{"formula": "Hf1 N2 Ti3 Zr4", "sg": "Fmmm", "xc": "optB86b-vdW", "remark": "doubtful: it includes the strain energy of another functional's geometry", "excess enthalpy over a mechanical mixture of P4/mmm Hf2Zr2N and P4/mmm Ti2Zr2N [meV atom⁻¹]": 5.649}